Calculated properties

Rh₃GaSr₈O₁₆ in I4̄2m by DFT (r2SCAN) → unit cell volume 763.3 Å³, number of formula units Z 2
BiAgCs₂Sb₂ in P4̄m2 by PET-MAD-S 1.6 (machine-learned potential) → unit cell volume (Z = 1) 239.2 Å³, volume per atom 39.86 Å³
Mn₂IrO₆ in Pm by r²SCAN+U → unit cell volume (9 atoms) 119.7 Å³
MgNi₂AgSc₄ in R3̄m by r²SCAN+rVV10 → unit cell volume (hexagonal axes, Z = 3) 433.9 Å³, volume per atom 18.08 Å³
As₄Te₃ in C2/m by PET-OMat-S+D3(BJ) (machine-learned potential) → unit cell volume 350.4 Å³, number of formula units Z 2
Sr4InGe3 in Imm2 by DFT (r2SCAN) → unit cell volume 490.9 Å³, number of formula units Z 2, volume per atom 30.68 Å³
RhPdZnGa in P4mm by r²SCAN+D3(BJ)-ATM → unit cell volume (4 atoms) 54.57 Å³
NaBiF4 in P3 by DFT (r2SCAN) → unit cell volume (Z = 3) 236.0 Å³
SrTa2O6 in C2/m by DFT (r2SCAN) → unit cell volume 264.5 Å³, number of atoms in the cell 18
CuGePSe in R3m by r²SCAN+rVV10 → unit cell volume (hexagonal axes, Z = 3) 241.2 Å³
WSSe in P6̄m2 by PET-MAD-S 1.6+D3(BJ) (machine-learned potential) → unit cell volume 231.1 Å³, number of formula units Z 4, volume per atom 19.25 Å³
Bi₂HgHf₆ in P6̄2m by HISS → unit cell volume (9 atoms) 202.7 Å³, volume per atom 22.53 Å³
SnTi₃O₈ in R3̄ by DFT (PBE) → unit cell volume (hexagonal axes) 367.1 Å³, number of atoms in the cell 36
Zn₂NiSc₃ in P4/mmm by DFT (PBEsol) → unit cell volume (Z = 1) 102.1 Å³
HgAg₂GeS₂Te₂ in Fmm2 by DFT (r2SCAN) → unit cell volume 885.6 Å³, number of atoms in the cell 32
Sn₃Se₄ in C2/m by PET-OMAD-S (machine-learned potential) → unit cell volume 379.9 Å³, number of formula units Z 2